Calculated properties

| Compound | Method | Remark | Φ_Bp [eV] |
|---|---|---|---|
| SiO2 with an Ir3Ba metal gate | r2SCAN with HSE06 band edges | a learned potential made the glass; doubtful | 6.101 |